Simulation summary

Formula, Space group, System, Method, Result
CaAuAl4Ge2, R-3m, -, r2SCAN, Fermi-level DOS including spin-orbit effects 0.15 per eV per atom
monoclinic TiAl3 (titanium trialuminide), C2/m, "Sc on the Ti site, on 1 of 9 sublattice sites", r2SCAN, density of states within about 0.4 eV of the Fermi energy 0.502 states/eV per atom